Computed values

Compound; Method; Result
Ni2In3(10-10)/AlN(10-10); r²SCAN+rVV10; "shortest distance across 1.97 Å; interface dipole 0.0200 eV"
GaPO4(10-12)/trigonal SiO2(01-11); r²SCAN+rVV10; shortest distance across 1.73 Å
P-31m Ta2N(0001) on Pn-3m SiC2N4(111); r²SCAN+rVV10; shortest distance across 2.00 Å
FeCo(110)/Si3Ge(112) [diamond structure (110)]; r²SCAN+rVV10; "shortest distance across 2.27 Å; interface dipole 0.43 eV"
IrSi(011)/SnO2(101); r²SCAN+rVV10; "shortest distance across 1.66 Å; interface dipole -0.978 eV"
Ni3Si(110)/CuAlTe2(110); r²SCAN+rVV10; "shortest distance across 2.34 Å; interface dipole -0.05 eV"
Fd-3m LaRu2(100) on P-3m1 Sm2O2S(01-11); r²SCAN+rVV10; "shortest distance across 2.02 Å; interface dipole 0.69 eV"
Cu(110)/MgCl2(0001); r²SCAN+rVV10; "shortest distance across 2.82 Å; interface dipole 0.942 eV"
BaAu2P4(001)/Ca3V2O8(11-2); r²SCAN+rVV10; shortest distance across 1.71 Å
I41md TaAs(103) on R-3c InF3(10-14); r²SCAN+rVV10; "shortest distance across 1.92 Å; interface dipole -0.856 eV"
In(110)/Ag2BaSnS4(001); r²SCAN+rVV10; "shortest distance across 2.73 Å; interface dipole -0.387 eV"
CoSi2(110)/SrZnF4(001); r²SCAN+rVV10; "shortest distance across 1.69 Å; interface dipole 0.324 eV"